KLi2As [Pmmn], temperature: 300, mass of: Li, mass: 23.0 / Boltzmann equation in r2SCAN, with Li's mass set to 23 / r2SCAN Boltzmann-transport lattice thermal conductivity κ_lat at 300 K, averaged over x, y and z, with the mass of one element artificially changed: 2.01 W/mK / largest principal value of the r2SCAN BTE lattice thermal conductivity tensor at 300 K with the mass of one element artificially altered: 3.19 W/mK / smallest principal component of the lattice thermal conductivity tensor at 300 K from the Boltzmann transport equation with r²SCAN and a modified mass for one element: 1.22 W/mK / r2SCAN-BTE phonon thermal conductivity anisotropy factor (highest/lowest direction) at 300 K after changing the atomic mass of one element: 2.62 / κ_lat (avg., isotopically pure, 300 K, r2SCAN-BTE, mass of one element modified): 2.04 W/mK / mean relative phonon linewidth at 300 K (BTE, r2SCAN, one element's mass changed): 2.70 %
zirconium silicate [I4_1/amd, no. 141], temperature: 300, grain: 20, mass of: Si, mass: 74.9 / Boltzmann equation in r2SCAN, with Si's mass set to 74.9 / r2SCAN Boltzmann-transport lattice thermal conductivity κ_lat at 300 K, averaged over x, y and z, with the mass of one element artificially changed: 20.68 W/mK / largest principal value of the r2SCAN BTE lattice thermal conductivity tensor at 300 K with the mass of one element artificially altered: 24.62 W/mK / smallest principal component of the lattice thermal conductivity tensor at 300 K from the Boltzmann transport equation with r²SCAN and a modified mass for one element: 18.71 W/mK / r2SCAN-BTE phonon thermal conductivity anisotropy factor (highest/lowest direction) at 300 K after changing the atomic mass of one element: 1.32 / κ_lat (avg., isotopically pure, 300 K, r2SCAN-BTE, mass of one element modified): 21.00 W/mK / mean relative phonon linewidth at 300 K (BTE, r2SCAN, one element's mass changed): 0.89 %
Mg2Cd2Te3Se [C2, no. 5], temperature: 300, mass of: Cd, mass: 24.3 / Boltzmann equation in r2SCAN+rVV10, with Cd's mass set to 24.3 / r2SCAN Boltzmann-transport lattice thermal conductivity κ_lat at 300 K, averaged over x, y and z, with the mass of one element artificially changed: 6.85 W/mK / largest principal value of the r2SCAN BTE lattice thermal conductivity tensor at 300 K with the mass of one element artificially altered: 7.12 W/mK / smallest principal component of the lattice thermal conductivity tensor at 300 K from the Boltzmann transport equation with r²SCAN and a modified mass for one element: 6.43 W/mK / r2SCAN-BTE phonon thermal conductivity anisotropy factor (highest/lowest direction) at 300 K after changing the atomic mass of one element: 1.11 / κ_lat (avg., isotopically pure, 300 K, r2SCAN-BTE, mass of one element modified): 7.01 W/mK / mean relative phonon linewidth at 300 K (BTE, r2SCAN, one element's mass changed): 1.38 %